Computed values

According to r²SCAN, Er5Ni3Al3Ge4 [Pmmn] has a small-sphere absorption in water over the 400–700 nm range of 13 μm²/μm³ and a small-sphere absorption in water over the 700–1350 nm range of 4.3 μm²/μm³.
At the HSE06+D3 level, C3H12TlN [R3m] (at 3 GPa) shows a volume of 8.6 Å³ per atom.
At the TM level, MgZn3F8 [Immm] shows a formation energy of -2.69 eV/atom.
According to r2SCAN+U+rVV10, Cr2Ta2O11 [R-3m] has a layer exfoliation energy of 23.8 meV/Å².
According to r2SCAN+rVV10, LuSI [Pmmn] has an elastic modulus c44 of 11.0 GPa, an elastic modulus c55 of 13.3 GPa and an elastic modulus c66 of 24.9 GPa.
Experimentally, CdS (P63mc) has an electron mass of 0.2 m_e (300 K). At the r²SCAN level, hawleyite (cadmium(II) sulfide) shows an effective mass of electrons of 0.17 m_0.
According to r2SCAN+rVV10 with HSE06 band edges, As on Si's site in SiSe2 [P21/c] (site 4e at 0.34 0.15 0.72) has an acceptor ionization energy (0/1−) of 1.68 eV and a trap depth E_c − E_t (0/1−) of 1.41 eV.
At the r²SCAN level, KBaNb2O6 [Fm-3m] shows a magnetic moment per atom of 0.00 μB/atom.